Crystal & Symmetry & Theory & Result \\
\hline
Hg₈Se₃STe₄ & P3m1 & Stillinger-Weber (force field) & volume of the unit cell 486.1 Å³; number of atoms in the cell 16 \\
Pt₇Nb & Fm3̄m & AM05 & unit-cell volume 486.5 Å³; number of atoms in the cell 32 \\
NbTaLiNaO₆ & R3 & MACE-MPA-0+D3(BJ) (machine-learned potential) & volume of the conventional unit cell (hexagonal axes) 344.5 Å³; number of formula units Z 3 \\
Cr₂NdCsO₈ & P2/c & DFT (r2SCAN) & conventional cell volume (Z = 2) 403.2 Å³ \\
Sn₂Zr₃HfS₄Se₈ & Cm & MACE-MPA-0+D3(BJ) (machine-learned potential) & volume of the conventional unit cell (36 atoms) 855.9 Å³ \\
In₂B₃ & Fm3̄ & DFT (r2SCAN) & volume of the conventional unit cell 1469 Å³; number of formula units Z 16; volume per atom 18.36 Å³ \\
NiBa₄O₆ & R3̄c & r2SCAN+rVV10 & unit cell volume (hexagonal axes, Z = 6) 1098 Å³ \\
Ti₃Sb & I4/mcm & DFT (PBEsol) & unit cell volume 564.5 Å³; number of formula units Z 8; volume per atom 17.64 Å³ \\
TiMgN₂ & P3m1 & PET-OMat-S (machine-learned potential) & conventional cell volume (Z = 1) 44.46 Å³; volume per atom 11.12 Å³ \\
B2 YAu & Pm-3m & DFT (PBEsol) & unit cell volume (Z = 1) 44.76 Å³ \\
B19′ TiNi & - & PET-OMat-S (machine-learned potential) & conventional cell volume (Z = 2) 54.92 Å³ \\
Y₂AsSb & P4/mmm & SevenNet-0 (machine-learned potential) & conventional cell volume 110.6 Å³; number of formula units Z 1 \\